An isolated Zn solute atom in niobium arsenide (space group I41md, tetragonal) was studied in r2SCAN (remark: it replaces As), where its heat of solution ΔH_sol at the solubility limit equals 2.09 eV and its solute-induced volume change equals 0.9 Å³ per solute atom.
Within r2SCAN, an isolated Si solute atom in α-diniobium carbide (space group Pnma, orthorhombic) (remark: it replaces C) is found to have a heat of solution ΔH_sol at the solubility limit of 3.20 eV and a solute-induced volume change of 11.4 Å³ per solute atom.